compound & space group & functional & atomic volume [Å^3/atom] \\
\hline
CoNiIr2 & Cm & r²SCAN & 12.6 \\
Sc4Si3 & Pnma & r²SCAN & 19.1 \\
Na2MgCo3O8 & C2/m & r2SCAN+U & 11.0 \\
TaMoCN & R3m & r2SCAN+SOC & 10.8 \\